First-principles data

We ran the study of a defect (r2SCAN+rVV10, against HSE06's band edges) on an interstitial Na atom (Na_i) in InAsS3 (Cmc21) and found that its mid-gap defect formation energy in the most favourable chemical-potential limit is 0.86 eV and its ΔEf of the interstitial (EF at mid-gap, μ of the pure element) is -1.63 eV.
We ran the study of a defect (r2SCAN+rVV10, against HSE06's band edges) on Ge at the P position (Ge_P) in strontium phosphide (Sr3P2) (C2/m) and found that its mid-gap defect formation energy in the most favourable chemical-potential limit is 0.86 eV.